Computed values

CsInTe₂ in I4̄m2, #119 by DFT (r2SCAN) -> CBM effective mass 0.18 m₀
Ba₂ZnBi₂ in Ibam, #72, Zn-on-Ba antisite (Zn_Ba), in the growth that favours it most by r2SCAN+rVV10 with HSE06 band edges (remark: further charges may be stable) -> E_form (EF at midgap) 1.35 eV
PbPuRuO₆ in P3̄1c, #163 by DFT (r2SCAN) -> theoretical minimum direct energy gap 0.92 eV
MgAg₂In in Fm3̄m, #225 by DFT (PBEsol) -> enthalpy of formation -0.19 eV per atom
ordered Ba₁.₅Sr₁.₅Zn₂ in Amm2, #38 by DFT (r2SCAN) -> enthalpy of formation -0.11 eV per atom
DyMoO₄Cl in C2/m, #12, at 300 K by DFT (r2SCAN) -> phonon thermal conductivity (κph) 2.0 W/mK, isotopically pure κph 2.0 W/mK, phonon thermal conductivity κph in grains of size 100 nm 1.7 W/mK, lattice thermal diffusivity 1.1 mm²/s, CV 1.90 MJ/(m³ K), heat-capacity-weighted phonon–phonon linewidth in per cent of frequency 4.3
W₃P₂N in R32, #155 by DFT (PBEsol) -> ρ_calc 13.40 g/cm3, average distance from each atom to its closest neighbor 2.333 angstrom, a 5.423 angstrom, lattice parameter c 9.159 angstrom, mean separation ⟨d⟩ between nitrogen and its 6 closest neighbors 2.303 angstrom, mean separation ⟨d⟩ between phosphorus and its 6 closest neighbors 2.410 angstrom
KCd₂InSe₄ in I4̄2m, #121 by hybrid DFT (HSE06) (remark: doubtful: it relaxed to a cell whose proportions differ from the given one's by over 8%) -> theoretical electronic band gap 1.66 eV